Crystal	Space group	Method	Result
Tb2ReC2	Pnma	r²SCAN	Fermi-level DOS projected onto Tb 5d orbitals (per eV per Tb atom) 0.43; Fermi-level DOS projected onto Re 5d orbitals (per eV per Re atom) 0.48; Fermi-level DOS projected onto C 2p orbitals (per eV per C atom) 0.13
ordered FeSb₁.₅As₀.₅	Pm, no. 6	r²SCAN	Fermi-level DOS projected onto Fe 3d orbitals (per eV per Fe atom) 0.52; Fermi-level DOS projected onto Sb 5s orbitals (per eV per Sb atom) 0.012; Fermi-level DOS projected onto Sb 5p orbitals (per eV per Sb atom) 0.15; Fermi-level DOS projected onto As 4s orbitals (per eV per As atom) 0.009; Fermi-level DOS projected onto As 4p orbitals (per eV per As atom) 0.11
LuRu	Pm-3m	r²SCAN	Fermi-level DOS projected onto Lu 5d orbitals (per eV per Lu atom) 0.42; Fermi-level DOS projected onto Lu 4f orbitals (per eV per Lu atom) 0.018; Fermi-level DOS projected onto Ru 4d orbitals (per eV per Ru atom) 0.93
YHfCo₂Zn	Imm2, no. 44	r²SCAN	Fermi-level DOS projected onto Y 4d orbitals (per eV per Y atom) 0.49; Fermi-level DOS projected onto Hf 5d orbitals (per eV per Hf atom) 0.71; Fermi-level DOS projected onto Co 3d orbitals (per eV per Co atom) 0.40; Fermi-level DOS projected onto Zn 3d orbitals (per eV per Zn atom) 0.012
MgTi₂CoIr₂Ga₂	P4̄m2, no. 115	r²SCAN	Fermi-level DOS projected onto Ti 3d orbitals (per eV per Ti atom) 0.82; Fermi-level DOS projected onto Co 3d orbitals (per eV per Co atom) 0.56; Fermi-level DOS projected onto Ir 5d orbitals (per eV per Ir atom) 0.25; Fermi-level DOS projected onto Ga 4s orbitals (per eV per Ga atom) 0.018; Fermi-level DOS projected onto Ga 4p orbitals (per eV per Ga atom) 0.26
Y₃Pd₂	R3̄, no. 148	r²SCAN	Fermi-level DOS projected onto Y 4d orbitals (per eV per Y atom) 1.27; Fermi-level DOS projected onto Pd 4d orbitals (per eV per Pd atom) 0.13
Ca5LaZn6	Cmmm	r²SCAN	Fermi-level DOS projected onto Ca 3d orbitals (per eV per Ca atom) 0.59; Fermi-level DOS projected onto La 5d orbitals (per eV per La atom) 1.11; Fermi-level DOS projected onto La 4f orbitals (per eV per La atom) 0.16; Fermi-level DOS projected onto Zn 3d orbitals (per eV per Zn atom) 0.006
Sr2Rh2ZnGa	Ibam	r²SCAN	Fermi-level DOS projected onto Sr 4d orbitals (per eV per Sr atom) 0.30; Fermi-level DOS projected onto Rh 4d orbitals (per eV per Rh atom) 0.29; Fermi-level DOS projected onto Zn 3d orbitals (per eV per Zn atom) 0.008; Fermi-level DOS projected onto Ga 4s orbitals (per eV per Ga atom) 0.084; Fermi-level DOS projected onto Ga 4p orbitals (per eV per Ga atom) 0.23
Mn₂PaO₆	I4/mmm, no. 139	r2SCAN+U	Fermi-level DOS projected onto Mn 3d orbitals (per eV per Mn atom) 0.20; Fermi-level DOS projected onto Pa 6d orbitals (per eV per Pa atom) 0.006; Fermi-level DOS projected onto Pa 5f orbitals (per eV per Pa atom) 0.009; Fermi-level DOS projected onto O 2p orbitals (per eV per O atom) 0.14
MgTiPdIn	P4mm, no. 99	r²SCAN	Fermi-level DOS projected onto Ti 3d orbitals (per eV per Ti atom) 1.29; Fermi-level DOS projected onto Pd 4d orbitals (per eV per Pd atom) 0.29; Fermi-level DOS projected onto In 5s orbitals (per eV per In atom) 0.048; Fermi-level DOS projected onto In 5p orbitals (per eV per In atom) 0.25
LaNiAsO	P4/nmm	r²SCAN	Fermi-level DOS projected onto La 5d orbitals (per eV per La atom) 0.14; Fermi-level DOS projected onto La 4f orbitals (per eV per La atom) 0.054; Fermi-level DOS projected onto Ni 3d orbitals (per eV per Ni atom) 0.66; Fermi-level DOS projected onto As 4s orbitals (per eV per As atom) 0.012; Fermi-level DOS projected onto As 4p orbitals (per eV per As atom) 0.51; Fermi-level DOS projected onto O 2p orbitals (per eV per O atom) 0.037
Pd8BiSb2	P-1	r²SCAN	Fermi-level DOS projected onto Pd 4d orbitals (per eV per Pd atom) 0.20; Fermi-level DOS projected onto Bi 6s orbitals (per eV per Bi atom) 0.044; Fermi-level DOS projected onto Bi 6p orbitals (per eV per Bi atom) 0.41; Fermi-level DOS projected onto Sb 5s orbitals (per eV per Sb atom) 0.050; Fermi-level DOS projected onto Sb 5p orbitals (per eV per Sb atom) 0.29
Ba₅ZnI₄	I4/m, no. 87	r2SCAN+rVV10	Fermi-level DOS projected onto Ba 5d orbitals (per eV per Ba atom) 0.96; Fermi-level DOS projected onto Zn 3d orbitals (per eV per Zn atom) 0.008; Fermi-level DOS projected onto I 5p orbitals (per eV per I atom) 0.045
Sc₄CoZn	C2/c, no. 15	r²SCAN	Fermi-level DOS projected onto Sc 3d orbitals (per eV per Sc atom) 0.77; Fermi-level DOS projected onto Co 3d orbitals (per eV per Co atom) 0.30; Fermi-level DOS projected onto Zn 3d orbitals (per eV per Zn atom) 0.012
Ca₂AlGe₂	C2/m, no. 12	r²SCAN	Fermi-level DOS projected onto Ca 3d orbitals (per eV per Ca atom) 0.12; Fermi-level DOS projected onto Al 3p orbitals (per eV per Al atom) 0.057; Fermi-level DOS projected onto Ge 4s orbitals (per eV per Ge atom) 0.014; Fermi-level DOS projected onto Ge 4p orbitals (per eV per Ge atom) 0.17
BaCuMnS₃	Cmcm, no. 63	r²SCAN	Fermi-level DOS projected onto Ba 5d orbitals (per eV per Ba atom) 0.099; Fermi-level DOS projected onto Cu 3d orbitals (per eV per Cu atom) 0.57; Fermi-level DOS projected onto Mn 3d orbitals (per eV per Mn atom) 0.40; Fermi-level DOS projected onto S 3p orbitals (per eV per S atom) 0.52
Sc₈CoAl₂	Immm, no. 71	r²SCAN	Fermi-level DOS projected onto Sc 3d orbitals (per eV per Sc atom) 0.86; Fermi-level DOS projected onto Co 3d orbitals (per eV per Co atom) 0.30; Fermi-level DOS projected onto Al 3p orbitals (per eV per Al atom) 0.20
Ba₄Pt₂In₃	C2/m, no. 12	r²SCAN	Fermi-level DOS projected onto Ba 5d orbitals (per eV per Ba atom) 0.49; Fermi-level DOS projected onto Pt 5d orbitals (per eV per Pt atom) 0.18; Fermi-level DOS projected onto In 5s orbitals (per eV per In atom) 0.037; Fermi-level DOS projected onto In 5p orbitals (per eV per In atom) 0.50
BaRh₂IrGa₄	R3̄m, no. 166	r²SCAN	Fermi-level DOS projected onto Ba 5d orbitals (per eV per Ba atom) 0.77; Fermi-level DOS projected onto Rh 4d orbitals (per eV per Rh atom) 0.46; Fermi-level DOS projected onto Ir 5d orbitals (per eV per Ir atom) 0.37; Fermi-level DOS projected onto Ga 4s orbitals (per eV per Ga atom) 0.022; Fermi-level DOS projected onto Ga 4p orbitals (per eV per Ga atom) 0.23
Y₂PtAl₆	P3̄m1, no. 164	r²SCAN	Fermi-level DOS projected onto Y 4d orbitals (per eV per Y atom) 0.78; Fermi-level DOS projected onto Pt 5d orbitals (per eV per Pt atom) 0.30; Fermi-level DOS projected onto Al 3p orbitals (per eV per Al atom) 0.25
Ba₃AuZn₃	C2/m, no. 12	r²SCAN	Fermi-level DOS projected onto Ba 5d orbitals (per eV per Ba atom) 1.11; Fermi-level DOS projected onto Au 5d orbitals (per eV per Au atom) 0.054; Fermi-level DOS projected onto Zn 3d orbitals (per eV per Zn atom) 0.005
NbV₂Pd₆	C2/m, no. 12	r²SCAN	Fermi-level DOS projected onto Nb 4d orbitals (per eV per Nb atom) 0.72; Fermi-level DOS projected onto V 3d orbitals (per eV per V atom) 0.75; Fermi-level DOS projected onto Pd 4d orbitals (per eV per Pd atom) 0.13
Sc₂IrPt₃Si₄	P4̄m2, no. 115	r²SCAN	Fermi-level DOS projected onto Sc 3d orbitals (per eV per Sc atom) 0.81; Fermi-level DOS projected onto Ir 5d orbitals (per eV per Ir atom) 0.26; Fermi-level DOS projected onto Pt 5d orbitals (per eV per Pt atom) 0.15; Fermi-level DOS projected onto Si 3p orbitals (per eV per Si atom) 0.24
Sc3IrGaAl2Ge2	Amm2	r²SCAN	Fermi-level DOS projected onto Ge 4p orbitals (per eV per Ge atom) 0.062